Calculated properties

Mg4Te5O3 (space group R3, #146) by PBEsol (remark: doubtful: the cell and its end members may not have kept one structure) => enthalpy of mixing ΔH_mix from the Pa-3 end members MgO2 and MgTe2 40.11 meV atom⁻¹